compound	space group	case	method	calculated absorber band gap in the cell [eV]
Ca2PbTe3	Immm	light: 638, lifetime: 1, gap: HSE06, bands: semilocal	HSE06, with r²SCAN's spin-orbit correction	1.73